Simulation summary

| formula | space group | system | functional | remark | result |
|---|---|---|---|---|---|
| CdZnSi₂P₄ | No. 82 | iron atom occupying a zinc lattice site (Fe_Zn) | r2SCAN with HSE06 band edges | - | ZPL energy for hole capture by the -1 charge state 1.46 eV; E_rel (h⁺ capture at q = -1) 0.14 eV; mean phonon energy Eph for capture of a hole by the -1 charge state 34 meV; lower bound on the electron–phonon coupling strength (Huang–Rhys S) for hole capture at defect charge -1 4.1; classical nonradiative hole-trapping barrier (defect charge -1 before capture) 3.04 eV; luminescence peak if a centre of charge -1 captures a hole radiatively 1.31 eV |
| Al₂BiSb | No. 122 | oxygen atom occupying an antimony lattice site (O_Sb) | r2SCAN+rVV10 with HSE06 band edges | - | zero-phonon line for electron capture in charge state +1 0.72 eV; lattice reorganization energy λ (e⁻ capture, initial q = +1) 0.29 eV; average vibrational quantum for electron capture by a centre of charge +1 17 meV; lower bound on the Huang–Rhys factor S for electron capture in charge state +1 17.1; classical electron capture barrier for charge state +1 0.15 eV; free-to-bound emission peak (radiative electron capture, initial q = +1) 0.42 eV |
| BaSiN₂ | No. 64 | silicon on the nitrogen site (Si_N), site 8f at 0 0.1 0.42 | r2SCAN with HSE06 band edges | further charges may be stable | ZPL energy for hole capture by the -1 charge state 2.09 eV; E_rel (h⁺ capture at q = -1) 0.45 eV; mean phonon energy Eph for capture of a hole by the -1 charge state 72 meV; lower bound on the electron–phonon coupling strength (Huang–Rhys S) for hole capture at defect charge -1 6.3; classical nonradiative hole-trapping barrier (defect charge -1 before capture) 1.48 eV; luminescence peak if a centre of charge -1 captures a hole radiatively 1.64 eV |
| Ba₂YTaO₆ | No. 87 | fluorine atom occupying an oxygen lattice site (F_O), site 8h at 0.24 0.29 0 | r2SCAN with HSE06 band edges | further charges may be stable | ZPL energy for hole capture by the 0 charge state 4.88 eV |
| K₃VO₃S | No. 11 | nitrogen atom occupying an oxygen lattice site (N_O), site 2e at 0.69 0.25 0.52 | r2SCAN with HSE06 band edges | further charges may be stable | zero-phonon line for electron capture in charge state 0 2.54 eV; lattice reorganization energy λ (e⁻ capture, initial q = 0) 0.94 eV; average vibrational quantum for electron capture by a centre of charge 0 69 meV; lower bound on the Huang–Rhys factor S for electron capture in charge state 0 13.5; classical electron capture barrier for charge state 0 0.67 eV; free-to-bound emission peak (radiative electron capture, initial q = 0) 1.59 eV |
| ScGa₃N₄ | No. 8 | gallium-site vacancy (V_Ga), site 2a at 0.5 0 0.49 | HSE06 | further charges may be stable | ZPL energy for hole capture by the -2 charge state 1.73 eV; E_rel (h⁺ capture at q = -2) 0.53 eV; mean phonon energy Eph for capture of a hole by the -2 charge state 61 meV; lower bound on the electron–phonon coupling strength (Huang–Rhys S) for hole capture at defect charge -2 8.7; classical nonradiative hole-trapping barrier (defect charge -2 before capture) 0.68 eV; luminescence peak if a centre of charge -2 captures a hole radiatively 1.20 eV |
| WMoSe₄ | No. 187 | nickel atom occupying a tungsten lattice site (Ni_W) | r2SCAN+rVV10 with HSE06 band edges | further charges may be stable | ZPL energy for hole capture by the -1 charge state 0.73 eV; E_rel (h⁺ capture at q = -1) 0.05 eV; luminescence peak if a centre of charge -1 captures a hole radiatively 0.68 eV; 300 K emission peak width (FWHM) for capture of a VBM hole by the -1 charge state 0.12 eV |
| monoclinic ZrO₂ | - | aluminum atom occupying a zirconium lattice site (Al_Zr) | r2SCAN with HSE06 band edges | further charges may be stable | zero-phonon line for electron capture in charge state 0 4.09 eV; lattice reorganization energy λ (e⁻ capture, initial q = 0) 1.19 eV; average vibrational quantum for electron capture by a centre of charge 0 52 meV; lower bound on the Huang–Rhys factor S for electron capture in charge state 0 22.8; classical electron capture barrier for charge state 0 1.77 eV; free-to-bound emission peak (radiative electron capture, initial q = 0) 2.90 eV |
| Ge(SeO₃)₂ | No. 205 | oxygen self-interstitial (Oᵢ) | r2SCAN with HSE06 band edges | - | ZPL energy for hole capture by the -2 charge state 3.47 eV; E_rel (h⁺ capture at q = -2) 1.24 eV; mean phonon energy Eph for capture of a hole by the -2 charge state 40 meV; lower bound on the electron–phonon coupling strength (Huang–Rhys S) for hole capture at defect charge -2 31.4; classical nonradiative hole-trapping barrier (defect charge -2 before capture) 1.00 eV; luminescence peak if a centre of charge -2 captures a hole radiatively 2.23 eV |
| chalcopyrite BeGeN₂ | - | beryllium on the germanium site (Be_Ge) | r2SCAN with HSE06 band edges | - | zero-phonon line for electron capture in charge state -1 2.81 eV; lattice reorganization energy λ (e⁻ capture, initial q = -1) 1.01 eV; average vibrational quantum for electron capture by a centre of charge -1 71 meV; lower bound on the Huang–Rhys factor S for electron capture in charge state -1 14.1; classical electron capture barrier for charge state -1 0.81 eV; free-to-bound emission peak (radiative electron capture, initial q = -1) 1.80 eV |
| K₂TeO₃ | No. 147 | niobium atom occupying a tellurium lattice site (Nb_Te) | r2SCAN with HSE06 band edges | - | ZPL energy for hole capture by the 0 charge state 3.75 eV; E_rel (h⁺ capture at q = 0) 2.79 eV; mean phonon energy Eph for capture of a hole by the 0 charge state 26 meV; lower bound on the electron–phonon coupling strength (Huang–Rhys S) for hole capture at defect charge 0 108.3; luminescence peak if a centre of charge 0 captures a hole radiatively 0.96 eV |
| barylite-1O (BaBe₂Si₂O₇) | - | nickel atom occupying a beryllium lattice site (Ni_Be) | r2SCAN with HSE06 band edges | - | ZPL energy for hole capture by the -1 charge state 5.02 eV; E_rel (h⁺ capture at q = -1) 1.65 eV; mean phonon energy Eph for capture of a hole by the -1 charge state 65 meV; lower bound on the electron–phonon coupling strength (Huang–Rhys S) for hole capture at defect charge -1 25.4; luminescence peak if a centre of charge -1 captures a hole radiatively 3.37 eV |
| CuGaTeS | Cc | V on Cu's site | r2SCAN with HSE06 band edges | - | ZPL energy for hole capture by the 0 charge state 1.37 eV; E_rel (h⁺ capture at q = 0) 0.12 eV; luminescence peak if a centre of charge 0 captures a hole radiatively 1.25 eV; 300 K emission peak width (FWHM) for capture of a VBM hole by the 0 charge state 0.18 eV |
| Pb₄ZrTi₃O₁₂ | No. 107 | lead on the zirconium site (Pb_Zr) | r2SCAN with HSE06 band edges | - | ZPL energy for hole capture by the -2 charge state 1.68 eV; E_rel (h⁺ capture at q = -2) 0.80 eV; mean phonon energy Eph for capture of a hole by the -2 charge state 70 meV; lower bound on the electron–phonon coupling strength (Huang–Rhys S) for hole capture at defect charge -2 11.3; classical nonradiative hole-trapping barrier (defect charge -2 before capture) 0.24 eV; luminescence peak if a centre of charge -2 captures a hole radiatively 0.88 eV |
| SrMgSbF | No. 129 | neodymium atom occupying a strontium lattice site (Nd_Sr) | r2SCAN with HSE06 band edges | further charges may be stable | ZPL energy for hole capture by the 0 charge state 1.38 eV; E_rel (h⁺ capture at q = 0) 0.34 eV; mean phonon energy Eph for capture of a hole by the 0 charge state 27 meV; lower bound on the electron–phonon coupling strength (Huang–Rhys S) for hole capture at defect charge 0 12.4; classical nonradiative hole-trapping barrier (defect charge 0 before capture) 0.80 eV; luminescence peak if a centre of charge 0 captures a hole radiatively 1.04 eV |
| NaPO₃NH₃ | No. 173 | carbon atom occupying a nitrogen lattice site (C_N) | r2SCAN with HSE06 band edges | - | zero-phonon line for electron capture in charge state 0 4.79 eV; lattice reorganization energy λ (e⁻ capture, initial q = 0) 3.28 eV; average vibrational quantum for electron capture by a centre of charge 0 121 meV; lower bound on the Huang–Rhys factor S for electron capture in charge state 0 27.1; classical electron capture barrier for charge state 0 0.17 eV; free-to-bound emission peak (radiative electron capture, initial q = 0) 1.51 eV |
| monoclinic HfO₂ | No. 14 | silver atom occupying a hafnium lattice site (Ag_Hf) | DD-RSH-CAM | - | zero-phonon line for electron capture in charge state -2 3.50 eV; lattice reorganization energy λ (e⁻ capture, initial q = -2) 1.35 eV; average vibrational quantum for electron capture by a centre of charge -2 65 meV; lower bound on the Huang–Rhys factor S for electron capture in charge state -2 20.6; classical electron capture barrier for charge state -2 0.86 eV; free-to-bound emission peak (radiative electron capture, initial q = -2) 2.16 eV |
| chalcopyrite CuGaTe2 | I-42d | Ga on Te's site | r2SCAN+rVV10 with HSE06 band edges | - | ZPL energy for hole capture by the -2 charge state 1.19 eV; E_rel (h⁺ capture at q = -2) 0.11 eV; mean phonon energy Eph for capture of a hole by the -2 charge state 16 meV; luminescence peak if a centre of charge -2 captures a hole radiatively 1.09 eV |
| SrZrF₆ | No. 67 | sulfur atom occupying a fluorine lattice site (S_F), site 8m at 0 0.08 0.15 | r2SCAN with HSE06 band edges | further charges may be stable | zero-phonon line for electron capture in charge state 0 4.42 eV; lattice reorganization energy λ (e⁻ capture, initial q = 0) 1.83 eV; average vibrational quantum for electron capture by a centre of charge 0 42 meV; lower bound on the Huang–Rhys factor S for electron capture in charge state 0 43.9; free-to-bound emission peak (radiative electron capture, initial q = 0) 2.59 eV |
| half-Heusler TiPtGe | F-43m | Ti vacancy | r2SCAN with HSE06 band edges | - | ZPL energy for hole capture by the -4 charge state 0.82 eV; E_rel (h⁺ capture at q = -4) 0.06 eV; luminescence peak if a centre of charge -4 captures a hole radiatively 0.76 eV; 300 K emission peak width (FWHM) for capture of a VBM hole by the -4 charge state 0.13 eV |
| CaTa₂O(P₄O₁₃)(P₂O₇) | No. 12 | oxygen-site vacancy (V_O), site 4i at 0.28 0 0.46 | r2SCAN with HSE06 band edges | further charges may be stable | ZPL energy for hole capture by the +1 charge state 3.59 eV; E_rel (h⁺ capture at q = +1) 1.58 eV; mean phonon energy Eph for capture of a hole by the +1 charge state 88 meV; classical nonradiative hole-trapping barrier (defect charge +1 before capture) 0.64 eV; luminescence peak if a centre of charge +1 captures a hole radiatively 2.01 eV; 300 K emission peak width (FWHM) for capture of a VBM hole by the +1 charge state 0.91 eV |
| NaHf2(AsO4)3 | R-3c | Na vacancy | r2SCAN with HSE06 band edges | further charges may be stable | zero-phonon line for electron capture in charge state 0 4.96 eV; lattice reorganization energy λ (e⁻ capture, initial q = 0) 1.57 eV; average vibrational quantum for electron capture by a centre of charge 0 63 meV; lower bound on the Huang–Rhys factor S for electron capture in charge state 0 25.1; classical electron capture barrier for charge state 0 1.83 eV; free-to-bound emission peak (radiative electron capture, initial q = 0) 3.39 eV |
| LiSi₂N₃ | No. 36 | phosphorus atom occupying a silicon lattice site (P_Si) | r2SCAN with HSE06 band edges | further charges may be stable | ZPL energy for hole capture by the -3 charge state 5.54 eV; E_rel (h⁺ capture at q = -3) 1.46 eV; mean phonon energy Eph for capture of a hole by the -3 charge state 67 meV; lower bound on the electron–phonon coupling strength (Huang–Rhys S) for hole capture at defect charge -3 21.7; classical nonradiative hole-trapping barrier (defect charge -3 before capture) 2.85 eV; luminescence peak if a centre of charge -3 captures a hole radiatively 4.08 eV |
| BiSbTe₃ | No. 10 | tantalum atom occupying a bismuth lattice site (Ta_Bi) | HSE06 | further charges may be stable | ZPL energy for hole capture by the +1 charge state 0.40 eV; E_rel (h⁺ capture at q = +1) 0.11 eV; luminescence peak if a centre of charge +1 captures a hole radiatively 0.29 eV; 300 K emission peak width (FWHM) for capture of a VBM hole by the +1 charge state 0.18 eV |
| LiNbO3-type ZnSnO₃ | - | aluminum atom occupying a tin lattice site (Al_Sn) | r2SCAN with HSE06 band edges | - | zero-phonon line for electron capture in charge state 0 2.18 eV; lattice reorganization energy λ (e⁻ capture, initial q = 0) 1.06 eV; average vibrational quantum for electron capture by a centre of charge 0 51 meV; lower bound on the Huang–Rhys factor S for electron capture in charge state 0 20.7; classical electron capture barrier for charge state 0 0.30 eV; free-to-bound emission peak (radiative electron capture, initial q = 0) 1.12 eV |
| galena (PbS) | - | sulfur-site vacancy (V_S) | r2SCAN+rVV10 with HSE06 band edges | further charges may be stable | ZPL energy for hole capture by the 0 charge state 0.63 eV; mean phonon energy Eph for capture of a hole by the 0 charge state 12 meV |
| Na₃Ag₃W₂O₆F₆ | No. 148 | oxygen on the fluorine site (O_F) | r2SCAN with HSE06 band edges | further charges may be stable | zero-phonon line for electron capture in charge state 0 2.74 eV; lattice reorganization energy λ (e⁻ capture, initial q = 0) 0.77 eV; average vibrational quantum for electron capture by a centre of charge 0 57 meV; classical electron capture barrier for charge state 0 1.27 eV; free-to-bound emission peak (radiative electron capture, initial q = 0) 1.97 eV; PL FWHM (300 K, electron capture, initial charge 0) 0.55 eV |
| Hf₃O₃N₂ | No. 63 | sulfur atom occupying a nitrogen lattice site (S_N) | r2SCAN with HSE06 band edges | - | ZPL energy for hole capture by the -1 charge state 3.20 eV; E_rel (h⁺ capture at q = -1) 0.84 eV; mean phonon energy Eph for capture of a hole by the -1 charge state 51 meV; lower bound on the electron–phonon coupling strength (Huang–Rhys S) for hole capture at defect charge -1 16.5; luminescence peak if a centre of charge -1 captures a hole radiatively 2.36 eV |
| BaSrZn₂O₂Se₂ | No. 156 | chromium atom occupying a zinc lattice site (Cr_Zn), site 1c at 2/3 1/3 0.77 | r2SCAN with HSE06 band edges | further charges may be stable | ZPL energy for hole capture by the 0 charge state 1.59 eV; E_rel (h⁺ capture at q = 0) 0.63 eV; mean phonon energy Eph for capture of a hole by the 0 charge state 46 meV; lower bound on the electron–phonon coupling strength (Huang–Rhys S) for hole capture at defect charge 0 13.8; classical nonradiative hole-trapping barrier (defect charge 0 before capture) 0.36 eV; luminescence peak if a centre of charge 0 captures a hole radiatively 0.96 eV |
| BaSr2As2 | P-3m1 | Co on Sr's site | r2SCAN+rVV10 with HSE06 band edges | - | ZPL energy for hole capture by the -1 charge state 1.33 eV; E_rel (h⁺ capture at q = -1) 0.30 eV; mean phonon energy Eph for capture of a hole by the -1 charge state 16 meV; lower bound on the electron–phonon coupling strength (Huang–Rhys S) for hole capture at defect charge -1 18.0; classical nonradiative hole-trapping barrier (defect charge -1 before capture) 0.90 eV; luminescence peak if a centre of charge -1 captures a hole radiatively 1.03 eV |
| Ca2Ge7O16 | P-4b2 | Sb on Ge's site, site 8i at 0.07 0.19 0.49 | r2SCAN with HSE06 band edges | further charges may be stable | ZPL energy for hole capture by the -1 charge state 3.65 eV; E_rel (h⁺ capture at q = -1) 1.54 eV; mean phonon energy Eph for capture of a hole by the -1 charge state 54 meV; lower bound on the electron–phonon coupling strength (Huang–Rhys S) for hole capture at defect charge -1 28.6; classical nonradiative hole-trapping barrier (defect charge -1 before capture) 0.73 eV; luminescence peak if a centre of charge -1 captures a hole radiatively 2.11 eV |
| CuScHfSe₄ | No. 74 | manganese atom occupying a hafnium lattice site (Mn_Hf) | r2SCAN with HSE06 band edges | - | ZPL energy for hole capture by the -1 charge state 0.32 eV; E_rel (h⁺ capture at q = -1) 0.13 eV |